## ordered ZnSnSb<sub>0.5</sub>P<sub>1.5</sub> (C2, no. 5)
HSE06 results
theoretical energy band gap: 1.06 eV